First-principles data

[r2SCAN with HSE06 band edges] Sr3Ga3SbSi2O14 in P321, Li substitutional on Sr (remark: further charges may be stable): acceptor ionization energy (0/−) = 1.95 eV, (0/−) defect level below the bottom of the conduction band = 3.57 eV
[DFT-r2SCAN] La6CoZnIn2 intermetallic in R-3: cell volume per atom = 29.1 Å³ per atom
[r2SCAN+U+rVV10] TiGeO3 in R-3: E_exf per unit area = 15.8 meV Å⁻², E_exf per atom = 34 meV atom⁻¹, monolayer E_vac − E_VBM = 6.05 eV, monolayer EA = 4.02 eV
[r2SCAN+rVV10 shifted to the HSE06 gap] C6H8Cl2CuN2 in C2/m: direct-transition absorption onset at α = 1 × 10⁴ cm⁻¹ = 3.34 eV, calculated E_onset − E_g = 0.04 eV, direct-transition absorption onset at α = 10 × 10⁴ cm⁻¹ = 3.35 eV, coefficient of direct absorption for 589 nm light = 0.00 per μm, photovoltaic efficiency limit of a 0.5 μm film from direct optical transitions = 1.0 %
[r2SCAN+rVV10] Ta2N(0001) deposited on WS2(0001): shortest film–substrate distance = 2.47 Å, dipole potential step across the interface = 0.318 eV
[DFT-HSE06] vanadium diarsenide (VAs2) in I4/mmm: elastic stiffness constant C13 = 100.5 GPa, elastic stiffness constant C33 = 206.4 GPa, elastic stiffness constant C44 = 65.53 GPa, Poisson's ratio (Hill) = 0.269, polycrystalline longitudinal elastic wave velocity v_l = 5.725 km/s, polycrystalline transverse sound velocity = 3.218 km/s
[DFT-r2SCAN] La2PuTaN5 (lanthanum plutonium tantalum nitride) in Cmc21: magnitude of m_s(Pu) with SOC = 3.41 Bohr magnetons, net spin moment with SOC = 3.84 μB per formula unit
[HSE06+SOC] C4H7InO5 in Cmcm, valence-band holes: maximum PF/τ at 300 K = 4.9 ×10¹⁰ W/(m K² s), maximum PF/τ at 600 K = 6.9 ×10¹⁰ W/(m K² s), maximum PF/τ at 900 K = 6.9 ×10¹⁰ W/(m K² s)
[DFT-r2SCAN] NiPt6Ge in Fmmm: net spin moment = 0.19 Bohr magnetons per atom
[r2SCAN with HSE06 band edges] LiTiF5 (lithium titanium fluoride) in C2/c, O substitutional on F, 4e (0, 0.93, 0.25), under optimal growth conditions for forming this defect (remark: further charges may be stable): defect formation energy of the +2 charge state for E_F at the valence band edge = -0.71 eV, defect formation energy of the +1 charge state for E_F at the valence band edge = 0.28 eV, defect formation energy of the 0 charge state for E_F at the valence band edge = 2.02 eV, defect formation energy of the -1 charge state for E_F at the valence band edge = 4.68 eV
[DFT-r2SCAN] Tl2Cu3PdF12 (thallium copper palladium fluoride) in C2: magnitude of m_s(Cu) with SOC = 0.77 Bohr magnetons
[r2SCAN with HSE06 band edges] largely disordered Ni3Zr in contact with a-Al2O3 (remark: a learned potential made the glass; doubtful): Φ_Bp = 4.72 eV
[DFT-PBEsol] Mg2Y3Sn in P-3m1: E_form = -0.38 eV atom⁻¹
[DFT-r2SCAN] WCo2B4 in Immm, (112) surface: E_ads(O) from r2SCAN = -0.761 eV
[SCAN+rVV10] Sc4SiGeS2 in I-4m2: cell volume per atom = 19.1 Å³ per atom
[DFT-r2SCAN] gallium niobate (GaNbO4) in C2/m: rms atomic displacement of gallium per Cartesian direction at 298 K = 0.067 Å, rms atomic displacement of niobium per Cartesian direction at 298 K = 0.060 Å, rms atomic displacement of oxygen per Cartesian direction at 298 K = 0.085 Å
[DFT-r2SCAN] YGe (yttrium germanide) in Cmcm (remark: metallic, and in good metals electrons carry most of the heat): bulk/shear modulus ratio = 1.44, longitudinal wave speed c_L = 5.20 km/s, sound velocity v_T (shear mode) = 3.12 km/s, average speed of sound = 3.45 km/s, θ_Debye = 362 K, minimal lattice thermal conductivity (k_min) = 0.79 W/m·K
[r2SCAN+rVV10] SiCNH glass (atomic ratio Si:C:N:H = 39:29:14:18, mass density 1.949 g cm⁻³) (remark: a learned potential made the glass): Young's modulus E = 118.806 GPa, average nearest-neighbor bond length = 1.869 Å, formation energy per atom (E_form) = -0.129 eV atom⁻¹, pressure = -5.602 GPa
[DFT-r2SCAN] Ca2AgGaN (calcium silver gallium nitride) in P21/m: intraband plasma frequency = 3.30 eV, Fermi velocity v_F (rms) = 5.34 ×10⁵ m/s, electrical resistivity times electron MFP = 26.2 ×10⁻¹⁶ Ω m², smallest principal plasma frequency = 2.19 eV, maximum Drude plasma frequency = 4.41 eV, resistivity–mean free path product along the best axis = 17.5 ×10⁻¹⁶ Ω m²
[r2SCAN+U] Co4Ta2O9 (cobalt tantalum oxide) in P-3c1: magnitude of m_s(Co) with SOC = 2.58 Bohr magnetons
[DFT-r2SCAN] CrMn2Ir in P4/mmm: ε_1 at 633 nm = 7.3, imaginary part of the dielectric function at 633 nm = 21
[DFT-r2SCAN] AgGa in R-3m: average Bader charge of Ag = -0.08 e, average Bader charge of Ga = 0.08 e
[DFT-r2SCAN] titanium phosphide (TiP) in P63/mmc: epitaxial strain on 4H-SiC(0001) at the optimal symmetry-conserving lattice match = 1.6 %, minimum matching area on 4H-SiC(0001) within 2% lattice mismatch = 33 Å², epitaxial strain on 4H-SiC(0001) at the optimal symmetry-conserving simple lattice match = 12.0 %, lattice mismatch strain on 4H-SiC(0001) (best simple match) = 12.0 %
[r2SCAN+rVV10] Nb2NiSe4S2 in C2/m: interband contribution to ε_2 at 0.5 eV = 11, interband contribution to ε_2 at 0.75 eV = 7.3, interband contribution to ε_2 at 1 eV = 5.1, interband contribution to ε_2 at 1.25 eV = 7.6, interband contribution to ε_2 at 1.5 eV = 5.5, interband contribution to ε_2 at 2 eV = 9.9
[DFT-PBEsol] Sc4MgHfOs4 in P4/m: cell volume per atom = 17.1 Å³ per atom
[r2SCAN+rVV10] RuSb2(010) deposited on InP(110): ideal work of separation (W_sep) = 1.29 J/m², shortest film–substrate distance = 2.48 Å, dipole potential step across the interface = -0.0664 eV
[r2SCAN+U] Tl6PuBr8 (thallium plutonium bromide) in P-31m: E_form = -1.14 eV atom⁻¹
[G0W0@HSE06 (with r2SCAN's spin-orbit coupling added)] BaBeTe2 in I-42d, start: HSE06: lowest direct HSE06+G0W0 bandgap with SOC = 2.26 eV, excess of the smallest direct quasiparticle bandgap over the fundamental one in one-shot GW from HSE06, with spin–orbit interaction = 0.00 eV
[r2SCAN+rVV10 with HSE06 band edges] MgGeAs2(100) with a cubic ZnS(110) overlayer: VBO (ZnS relative to MgGeAs2) = -1.37 eV, CBO (ZnS relative to MgGeAs2) = 0.524 eV
[DFT-r2SCAN] Pr2Co14Al3 in R-3m: mean Pr Bader volume = 18.4 Å^3, mean Co Bader volume = 14.5 Å^3, mean Al Bader volume = 5.9 Å^3
[SevenNet-l3i5 (machine-learned potential)] Cd2HgZnTe3S in Pmm2: incompressibility = 37 GPa
[DFT-r2SCAN] TaV5Mo2 in I4/mmm: intraband plasma frequency = 6.76 eV, Fermi velocity v_F (rms) = 5.09 ×10⁵ m/s, electrical resistivity times electron MFP = 6.03 ×10⁻¹⁶ Ω m², smallest principal plasma frequency = 6.74 eV, maximum Drude plasma frequency = 6.80 eV, resistivity–mean free path product along the best axis = 5.88 ×10⁻¹⁶ Ω m²